Computed values

Q: What does PBE give for AgP2 in P21/c?
A: The volume of the unit cell (12 atoms) is 231.5 Å³ and the volume per atom is 19.29 Å³.